We ran DFT-r2SCAN on Ca7Ni2Si (P-6m2) and found that its average volume per atom is 33 Å³ per atom. When the (0001) surface of AgScP2S6 (P-31c) is calculated with HSE06, with the vacuum from r2SCAN+rVV10, the surface HSE06-calculated ionization energy (IE) is 6.70 eV and the electron affinity χ of the lowest-energy surface calculated with HSE06 is 3.76 eV. When a two-dimensional structure of Bi2S3 is calculated with DFT-HSE06, the calculated VBM–CBM gap is 1.7 eV. When In4GaP5 (I-4) is calculated with DFT-r2SCAN, the formation energy per atom is -0.4 eV/atom. When Ag2Se (R32) is calculated with DFT-PBE, the formation energy per atom is 0.0 eV/atom. When Ag2Se (P212121) is measured, the formation enthalpy is -9 kcal/mol (298 K). We ran DFT-PBEsol on Li3Pt2H3 (I4/mmm) and found that its magnetic moment is 0.0 μ_B/atom. We ran DFT-r2SCAN on CaSiF6 (R-3) (remark: without LO-TO splitting) and found that its highest Γ-point phonon frequency is 725 1/cm. When Li2PdO2 (Immm) is calculated with DFT-PBEsol, the B_0 is 99 GPa. When ScMoO4 (P-1) is calculated with DFT-HSE06, the calculated minimum direct band gap is 1.90 eV. When CsLiHgCl4 (Ama2) is calculated with r2SCAN+rVV10, the magnetic moment is 0.0 μ_B/atom. We ran PET-MAD-S 1.6+D3(BJ) (machine-learned potential) on half-Heusler HfPtGe (F-43m) (uniaxial strain ∥ [001]: +0.8%) and found that its E(ε) − E(0) is 0.409 meV per atom and its uniaxial stress (tension positive) is 0.842 GPa. When NbZrTi2N4 (P4/mmm) is calculated with DFT-PBEsol, the average volume per atom is 10 Å³ per atom. We ran DFT-r2SCAN on Ni3GaN (Pm-3m) and found that its D_calc is 8.22 g/cc, its energy above the convex hull of competing phases is 97 meV per atom, its atomization energy per atom is 4.48 eV/atom and its density of states at the Fermi level is 0.31 per eV per atom. When a neutral N monovacancy (site 7 of 16) in Si9Ge3N16 (P1) (28-site supercell, all Δμ = 0 relative to the elemental phases) is calculated with MACE-MPA-0 (machine-learned potential), the defect formation energy is 3.8 eV. When BaPbP2S6 (Pc) is calculated with r2SCAN, of the electrons alone, at long wavelengths, the refractive index is 2.357 and the birefringence δ is 0.090. When AgCu5Sn2 (Amm2) is calculated with DFT-PBEsol, the DOS near E_F (about ±0.4 eV) is 0.260 states/eV per atom.